DFT-LDA run on NaCaTa2N4 (P2/m) (remark: doubtful: it includes the strain energy of another functional's geometry) finished: E_mix (ref. CaTaN2 and NaTaN2, both R-3m) = -8.007 meV/atom